compound, space group, case, method, remark, result
cubic ordered GaAs0.25P0.75, P-43m, "H_i center, in the growth that favours it most", r2SCAN with HSE06 band edges, -, formation energy with Fermi level at valence band top (charge +1) 1.19 eV; formation energy with Fermi level at valence band top (charge 0) 2.92 eV; formation energy with Fermi level at valence band top (charge -1) 3.41 eV
monoclinic Ti5VC6, C2/m, -, r²SCAN, -, mean on site force constant (Ti) 290 N/m; mean on site force constant (V) 200 N/m; mean on site force constant (C) 256 N/m
monoclinic ZnBe2Te3, Cc, -, r²SCAN, -, field gradient Vzz (Zn) 0.43 ×10²¹ V/m²; field gradient's asymmetry (Zn) 0.56; quadrupole coupling size (Zn) 1.25 MHz; highest NQR line (Zn) 0.357 MHz
tetragonal CaRhSi, P4/nmm, -, PBEsol, -, lowest optical phonon at the zone centre (negative if imaginary) 163.2 cm⁻¹
hexagonal BaTaSe3, P63/mmc, -, HSE06, -, calculated band gap with spin-orbit coupling 0.00 eV
trirutile CoTa2O6, -, -, r2SCAN+U, -, "rms displacement at 298 K (Co, c) 0.062 Å; rms displacement at 298 K (Co, perpendicular to c) 0.076 Å; rms displacement at 298 K (Ta, c) 0.064 Å; rms displacement at 298 K (Ta, perpendicular to c) 0.079 Å; rms displacement at 298 K (O, c) 0.070 Å; rms displacement at 298 K (O, perpendicular to c) 0.078 Å"
Cu2MgSiSe3S, Cm, -, ensemble Monte Carlo (on r2SCAN's valleys corrected by HSE06), -, fall of the electrons' velocity between the field of its maximum and twice that field 27 %; maximum drift velocity of electrons 1.51 10⁷ cm/s; field at which electrons reach 90% of their maximum velocity 27 kV/cm; electron mobility along the field by Monte Carlo 790 cm²/(V s); field at the electrons' peak velocity 38 kV/cm; mean energy of electrons at 100 kV/cm 0.409 eV
substitutional C on the As site at the Au(001)/GaAs(001) interface, -, 1.56×10¹⁴ per cm², r²SCAN, an idealized interface; this method failed its lab check on Si and Ge, "energy relative to the main interface site (in place of As, in the interior of GaAs) 0.51 eV; energy relative to the main interface site (in place of As, in the eighth atomic layer of GaAs) 0.42 eV; energy relative to the main interface site (in place of As, in the fourth atomic layer of GaAs) 0.13 eV; energy relative to the main interface site (in place of As, in the second atomic layer of GaAs) 0.00 eV"
monoclinic Sr8PdIn2, C2/m, -, r²SCAN, -, states at the Fermi level 0.67 per eV per atom
L12 Fe3Ge, -, -, r2SCAN+rVV10, -, calculated band gap 0.00 eV
monoclinic C12H17NS, P21, -, r2SCAN+rVV10, -, electron effective mass 8.80 electron masses
L1₁-ordered PtCu, -, "(10-11) surface plane, Cu termination above Pt", r²SCAN, -, work function 4.88 eV